| Crystal | Symmetry | Case | Method | Result | experiment |
|---|---|---|---|---|---|
| beta-cristobalite silicon(IV) oxide | #122 | -2% uniaxial strain along [001] | DFT-PBEsol | mean electron mass 0.55 electron masses | SiO2 (amorphous): electron mass = 0.5 m_e (film, tunnelling effective mass, thermally grown thin oxide, Fowler-Nordheim tunnelling) |
| Pb2Sb2Te5 | #164 | - | r2SCAN+rVV10 | calculated least direct gap 0.54 eV | - |
| sulvanite-type Cu3TaSe4 | P-43m | - | DFT (r2SCAN) | static permittivity 6.8 | - |
| GeSi5 | #51 | As at the Si position (AsSi) (site 2 of 5), 1 in 40 | DFT-PBEsol | substitution energy 0.38 eV | - |